Computed values

crystal; space group; case; theory; electron-phonon mass enhancement parameter λ
Nb3As2Te2; P-3m1; -; linear response in r2SCAN; 0.81
TiMg₂B₆; P6/mmm; -; linear response in PBEsol; 0.37
CuCa₃Sr; P2₁/m; -; linear response in PBEsol; 0.18
TiZr₂Sc₅N₈; I4/mmm; spin-orbit: if heavy; linear response in r2SCAN; 0.37
NiHo₂Si; Amm2; -; linear response in PBEsol; 0.40
MoB; I41/amd; -; linear response in r2SCAN; 0.40
GaPd₃Nd₄; Pmm2; -; linear response in r2SCAN; 0.55